First-principles data

r2SCAN+rVV10 gives PdIrSe4 (P2/m) a ΔE_hull of 15 meV/atom, an E_coh of 4.16 eV atom⁻¹, a Fermi-level density of states of 0.28 per eV per atom, a bare linear specific-heat coefficient γb of 4.02 mJ/(mol K²), a ρ of 8.56 g cm⁻³ and a heat of formation with spin-orbit effects included of -0.355 eV atom⁻¹. DFT-r2SCAN predicts that triclinic PbBiO(PO₄) (P1̄) has a vibrational entropy at 50 K of 30.4 J/(mol K), a vibrational entropy at 100 K of 75.2 J/(mol K), a vibrational entropy at 200 K of 146.4 J/(mol K), a vibrational entropy at 298 K of 200.8 J/(mol K), a vibrational entropy at 600 K of 316.8 J/(mol K) and a vibrational entropy at 1000 K of 412.0 J/(mol K).